First-principles data

[AM05] CaC2 (calcium carbide) (I4/mmm, No. 139), (001) plane strained biaxially by +3%: direction-averaged hole mass mh (harmonic mean) = 2.086 m0, strain-induced change in total energy = 9.072 meV per atom, half-trace of the in-plane stress tensor (compression negative) = 3.061 GPa